DFT results

formula & symmetry & functional & result \\
\hline
Hg2Cd2MgTe5 & No. 119 & HISS & cell volume 688.9 Å³; number of formula units Z 2 \\
α-AlLiO2 & - & rigid-ion Morse (force field) & conventional cell volume (hexagonal axes) 95.33 Å³; number of formula units Z 3; volume per atom 7.944 Å³ \\
Cd9Mg2Sr & No. 141 & DFT-PBEsol & volume of the unit cell (48 atoms) 1071 Å³ \\
SrCa2Al2N4 & C2 & DFT (r2SCAN) & volume of the unit cell 500.0 Å³; number of atoms in the cell 36; volume per atom 13.89 Å³ \\
CdPb4Se5 & No. 166 & GFN1-xTB (tight binding) & cell volume (hexagonal axes) 775.5 Å³; number of atoms in the cell 30 \\
GeV2S7 & No. 2 & r2SCAN+rVV10 & volume of the unit cell 480.8 Å³; number of formula units Z 2; volume per atom 24.04 Å³ \\
Mg3SSeTe & No. 8 & DFT-PBEsol & volume of the conventional unit cell 323.8 Å³; number of formula units Z 2 \\
ZrHf2Te5Se & No. 8 & r2SCAN+D3(BJ) & unit cell volume (18 atoms) 541.3 Å³ \\